Simulation summary

| compound | symmetry | case | functional | remark | result | experiment |
|---|---|---|---|---|---|---|
| ordered In0.75Ga0.25P0.25Sb0.75 | P1, no. 1 | Sn(P), 1 in 4 | DFT (LDA) | - | calculated E_LUMO − E_HOMO 0.000 eV | - |
| Ca2BN2H | Pnma, no. 62 | - | DFT (r2SCAN) | - | modulus of rigidity 26.5 GPa; tensile modulus 70.9 GPa; Poisson's ratio σ 0.34; crystal density 2.39 g/cm³; K 72.1 GPa; universal anisotropic index 1.7 | density 2.365 g/cm³ (orthorhombic, calculated from X-ray cell) |
| film of SiO2(101) (P41212) on hexagonal perovskite Ba5Ta4O15(0001) | - | - | r²SCAN+rVV10 with HSE06 band edges | - | valence-band edge of SiO2 above that of Ba5Ta4O15 -3.75 eV; conduction-band edge of SiO2 above that of Ba5Ta4O15 -0.547 eV | - |
| weberite-type TaLa3O7 | - | - | DFT (r2SCAN) | - | elastic constant C44 63.6 GPa; elastic constant C55 91.7 GPa; elastic constant C66 69.0 GPa | - |
| W3NiB3 | Cmcm | (130) surface, no spin | DFT (r2SCAN) | - | E_vac − E_F 4.97 eV | - |
| ordered K3.5Na0.5ZnO3 | P-1, no. 2 | - | DFT (r2SCAN) | - | energy above the hull (EAH) 0.0 meV per atom; atomization energy per atom 3.10 eV/atom; crystal density 2.92 g/cm³ | - |
| AuV | P4/nmm, no. 129 | - | DFT (r2SCAN) | doubtful; without LO-TO splitting | maximum zone-center phonon frequency (no LO-TO splitting) 286 cm^-1 | - |
| Mo4Ta3Ti2 | P-3m1, no. 164 | - | DFT (r2SCAN) | - | imaginary part of the interband dielectric function at 3 eV 20; imaginary part of the interband dielectric function at 5 eV 19 | - |